Calculated properties

| Crystal | Space group | System | experiment | Theory | Remark | Result |
|---|---|---|---|---|---|---|
| Co<sub>4</sub>Cu<sub>5</sub> | I4/mmm, no. 139 | in the unit cell of Co<sub>4</sub>Pt<sub>5</sub> | - | PBEsol+DMFT | - | γ<sub>el</sub> 181.44 mJ/(mol K²) |
| Co<sub>6</sub>PtNi | C2/m, no. 12 | -1.2% [100] uniaxial strain | - | PBEsol+DMFT | - | γ<sub>el</sub> 122.16 mJ/(mol K²) |
| Sb<sub>2</sub>Po<sub>2</sub>Se | R-3m, no. 166 | - | - | r2SCAN+rVV10 | - | cohesive energy of the solid 2.77 eV atom⁻¹; density of states at the Fermi level 0.001 per eV per atom; bare electronic specific heat coefficient γ 0.015 mJ/(mol K²); theoretical density 7.64 g/cm^3; formation enthalpy with spin-orbit coupling -0.098 eV atom⁻¹ |
| TiW2Mn | F-43m | (110) surface, 6.5 Å film | - | PBEsol+DMFT | - | γ<sub>el</sub> 24.832 mJ/(mol K²) |
| Mg<sub>4</sub>NiRhCo<sub>2</sub>Sb<sub>4</sub> | I222, no. 23 | - | - | PBEsol+DMFT | - | γ<sub>el</sub> 46.10 mJ/(mol K²) |
| Cu<sub>2</sub>MnCr<sub>3</sub>Se<sub>8</sub> | R-3m, no. 166 | - | - | DFT-r2SCAN | - | heat capacity C<sub>v</sub> at 50 K 92 J/(mol K); heat capacity C<sub>v</sub> at 100 K 217 J/(mol K); heat capacity C<sub>v</sub> at 200 K 305 J/(mol K); heat capacity C<sub>v</sub> at 298 K 328 J/(mol K); heat capacity C<sub>v</sub> at 600 K 344 J/(mol K); heat capacity C<sub>v</sub> at 1000 K 347 J/(mol K) |
| Cu<sub>3</sub>Ag<sub>2</sub>Ga<sub>8</sub> | P2/m, no. 10 | - | - | DFT-r2SCAN | - | E above hull 84 meV per atom; cohesive energy of the solid 3.07 eV atom⁻¹; density of states at the Fermi level 0.30 per eV per atom; bare electronic specific heat coefficient γ 9.2 mJ/(mol K²); theoretical density 7.46 g/cm^3 |
| Dy2NiMnO6 | P21/c | - | - | r2SCAN+U | - | heat capacity C<sub>v</sub> at 50 K 27 J/(mol K); heat capacity C<sub>v</sub> at 100 K 74 J/(mol K); heat capacity C<sub>v</sub> at 200 K 151 J/(mol K); heat capacity C<sub>v</sub> at 298 K 192 J/(mol K); heat capacity C<sub>v</sub> at 600 K 232 J/(mol K); heat capacity C<sub>v</sub> at 1000 K 243 J/(mol K) |
| Sc3OsAl3Si2 | P-62m | - | - | DFT-r2SCAN | - | E above hull 0.0 meV per atom; cohesive energy of the solid 5.26 eV atom⁻¹; density of states at the Fermi level 0.21 per eV per atom; bare electronic specific heat coefficient γ 4.50 mJ/(mol K²); theoretical density 4.98 g/cm^3; formation enthalpy with spin-orbit coupling -0.782 eV atom⁻¹ |
| Tb<sub>2</sub>Co<sub>3</sub>Si<sub>5</sub> | Ibam, no. 72 | - | - | DFT-r2SCAN | - | E above hull 0.0 meV per atom; density of states at the Fermi level 0.46 per eV per atom; bare electronic specific heat coefficient γ 10.8 mJ/(mol K²); theoretical density 7.17 g/cm^3; total mag. moment w/o 4f contribution 0.62 μB per formula unit |
| CsAuCl<sub>3</sub> | Pm-3m, no. 221 | - | - | r2SCAN+rVV10 | - | E above hull 45 meV per atom; cohesive energy of the solid 2.98 eV atom⁻¹; density of states at the Fermi level 0.18 per eV per atom; bare electronic specific heat coefficient γ 2.15 mJ/(mol K²); theoretical density 5.44 g/cm^3; formation enthalpy with spin-orbit coupling -1.274 eV atom⁻¹ |
| a-Si<sub>23.7</sub>Y<sub>11.5</sub>B<sub>5.7</sub>O<sub>30.7</sub>N<sub>28.4</sub> | - | - | - | r2SCAN+rVV10 | a learned potential made the glass | vibrational entropy S<sub>vib</sub> at 300 K 1.70 k_B per atom; zero-point energy per atom 99.2 meV per atom |
| Ba<sub>2</sub>NiPt<sub>4</sub>Ge<sub>3</sub> | P-4m2, no. 115 | - | - | DFT-r2SCAN | - | E above hull 102 meV per atom; cohesive energy of the solid 4.98 eV atom⁻¹; density of states at the Fermi level 0.53 per eV per atom; bare electronic specific heat coefficient γ 12.4 mJ/(mol K²); theoretical density 10.82 g/cm^3; formation enthalpy with spin-orbit coupling -0.652 eV atom⁻¹ |
| SrAu<sub>3</sub>Al<sub>4</sub> | P4/mmm, no. 123 | - | - | ab initio molecular dynamics (r2SCAN, at a learned potential's melting point) | - | latent heat of fusion (AIMD) 167.2 kJ/mol; volume expansion on melting ΔV/V<sub>s</sub> 4.3 %; AIMD crystal volume at the calculated melting temperature 21.37 Å^3/atom; density ρ in the molten state at the predicted melting temperature (ab initio MD) 7.32 g/cm^3; DFT-MD melt DOS(E<sub>F</sub>) at the computed melting point 0.37 per eV and atom |
| Sr2Mg6In3 | P-62m | - | - | DFT-r2SCAN | - | E above hull 60 meV per atom; cohesive energy of the solid 2.14 eV atom⁻¹; density of states at the Fermi level 0.54 per eV per atom; bare electronic specific heat coefficient γ 14.1 mJ/(mol K²); theoretical density 3.52 g/cm^3 |
| Ag<sub>2</sub>BeGeO<sub>4</sub> | I-4, no. 82 | - | - | DFT-r2SCAN | - | heat capacity C<sub>v</sub> at 50 K 43.2 J/(mol K); heat capacity C<sub>v</sub> at 100 K 76.8 J/(mol K); heat capacity C<sub>v</sub> at 200 K 121.6 J/(mol K); heat capacity C<sub>v</sub> at 298 K 149.6 J/(mol K); heat capacity C<sub>v</sub> at 600 K 182.4 J/(mol K); heat capacity C<sub>v</sub> at 1000 K 192.8 J/(mol K) |
| V2Mn3CoSi2 | R3m | - | - | DFT-r2SCAN | - | E above hull 14 meV per atom; cohesive energy of the solid 4.57 eV atom⁻¹; density of states at the Fermi level 0.06 per eV per atom; bare electronic specific heat coefficient γ 1.12 mJ/(mol K²); theoretical density 7.23 g/cm^3 |
| CaZnGa | P6<sub>3</sub>/mmc, no. 194 | - | - | DFT-r2SCAN | - | E above hull 27 meV per atom; cohesive energy of the solid 2.59 eV atom⁻¹; density of states at the Fermi level 0.40 per eV per atom; bare electronic specific heat coefficient γ 2.79 mJ/(mol K²); theoretical density 4.58 g/cm^3 |
| Zr<sub>2</sub>Rh<sub>3</sub>Cd | P-3m1, no. 164 | - | - | DFT-r2SCAN | - | E above hull 0.0 meV per atom; cohesive energy of the solid 5.56 eV atom⁻¹; density of states at the Fermi level 0.76 per eV per atom; bare electronic specific heat coefficient γ 10.74 mJ/(mol K²); theoretical density 9.79 g/cm^3 |
| CaCo2Ga2 | P4/nmm | - | - | DFT-r2SCAN | - | E above hull 215 meV per atom; cohesive energy of the solid 3.59 eV atom⁻¹; density of states at the Fermi level 0.52 per eV per atom; bare electronic specific heat coefficient γ 6.15 mJ/(mol K²); theoretical density 5.96 g/cm^3 |
| Dy3Ni13B2 | P6/mmm | - | - | DFT-r2SCAN | - | heat capacity C<sub>v</sub> at 50 K 99 J/(mol K); heat capacity C<sub>v</sub> at 100 K 241 J/(mol K); heat capacity C<sub>v</sub> at 200 K 360 J/(mol K); heat capacity C<sub>v</sub> at 298 K 401 J/(mol K); heat capacity C<sub>v</sub> at 600 K 436 J/(mol K); heat capacity C<sub>v</sub> at 1000 K 445 J/(mol K) |
| Sr3SbBO3 | P63/mmc | - | - | DFT-r2SCAN | - | phonon entropy at 50 K 23.2 J/(mol K); phonon entropy at 100 K 76.0 J/(mol K); phonon entropy at 200 K 160.0 J/(mol K); phonon entropy at 298 K 220.0 J/(mol K); phonon entropy at 600 K 339.2 J/(mol K); phonon entropy at 1000 K 435.2 J/(mol K) |
| IrCo<sub>4</sub> | C2/m, no. 12 | - | - | PBEsol+DMFT | - | γ<sub>el</sub> 50.60 mJ/(mol K²) |
| Y<sub>3</sub>Co<sub>2</sub> | Cmmm, no. 65 | - | Y3Co2 (Pnnm): density 5.58 g/cm³ (single crystal, X-ray density, X-ray diffraction) | DFT-r2SCAN | - | E above hull 42 meV per atom; cohesive energy of the solid 4.41 eV atom⁻¹; density of states at the Fermi level 0.46 per eV per atom; bare electronic specific heat coefficient γ 5.40 mJ/(mol K²); theoretical density 5.44 g/cm^3 |
| MgPdAu | Cm | - | - | DFT-r2SCAN | - | E above hull 13 meV per atom; cohesive energy of the solid 3.66 eV atom⁻¹; density of states at the Fermi level 0.23 per eV per atom; bare electronic specific heat coefficient γ 1.65 mJ/(mol K²); theoretical density 11.15 g/cm^3; formation enthalpy with spin-orbit coupling -0.589 eV atom⁻¹ |
| TiRu<sub>5</sub>Al<sub>4</sub> | P4/mmm, no. 123 | - | - | DFT-r2SCAN | - | E above hull 20 meV per atom; cohesive energy of the solid 5.81 eV atom⁻¹; density of states at the Fermi level 0.70 per eV per atom; bare electronic specific heat coefficient γ 16.5 mJ/(mol K²); theoretical density 8.13 g/cm^3 |
| Ag2Au5Al | Pbam | - | - | DFT-r2SCAN | - | E above hull 20 meV per atom; cohesive energy of the solid 3.45 eV atom⁻¹; density of states at the Fermi level 0.28 per eV per atom; bare electronic specific heat coefficient γ 5.36 mJ/(mol K²); theoretical density 14.82 g/cm^3; formation enthalpy with spin-orbit coupling -0.148 eV atom⁻¹ |
| SrLa<sub>4</sub>In<sub>5</sub> | P4/mmm, no. 123 | - | - | DFT-r2SCAN | - | E above hull 26 meV per atom; cohesive energy of the solid 3.57 eV atom⁻¹; density of states at the Fermi level 0.49 per eV per atom; bare electronic specific heat coefficient γ 11.5 mJ/(mol K²); theoretical density 6.42 g/cm^3 |
| Cr<sub>2</sub>FeGeN | Pmm2, no. 25 | - | - | DFT-r2SCAN | - | E above hull 180 meV per atom; cohesive energy of the solid 4.25 eV atom⁻¹; density of states at the Fermi level 0.51 per eV per atom; bare electronic specific heat coefficient γ 6.05 mJ/(mol K²); theoretical density 6.68 g/cm^3 |
| C<sub>4</sub>H<sub>16</sub>B<sub>2</sub>N<sub>2</sub> | P-1, no. 2 | - | - | r2SCAN+rVV10 | - | phonon entropy at 50 K 22 J/(mol K); phonon entropy at 100 K 60 J/(mol K); phonon entropy at 200 K 127 J/(mol K); phonon entropy at 298 K 190 J/(mol K); phonon entropy at 600 K 365 J/(mol K); phonon entropy at 1000 K 559 J/(mol K) |
| C<sub>14</sub>H<sub>10</sub>O<sub>6</sub>U | C2/m, no. 12 | - | - | r2SCAN+rVV10 | - | heat capacity C<sub>v</sub> at 50 K 74 J/(mol K); heat capacity C<sub>v</sub> at 100 K 143 J/(mol K); heat capacity C<sub>v</sub> at 200 K 236 J/(mol K); heat capacity C<sub>v</sub> at 298 K 316 J/(mol K); heat capacity C<sub>v</sub> at 600 K 505 J/(mol K); heat capacity C<sub>v</sub> at 1000 K 623 J/(mol K) |
| Cu<sub>2</sub>ZnO<sub>4</sub> | Fd-3m, no. 227 | - | - | DFT-r2SCAN | - | phonon entropy at 50 K 4.9 J/(mol K); phonon entropy at 100 K 23.1 J/(mol K); phonon entropy at 200 K 73.5 J/(mol K); phonon entropy at 298 K 121.1 J/(mol K); phonon entropy at 600 K 226.1 J/(mol K); phonon entropy at 1000 K 310.8 J/(mol K) |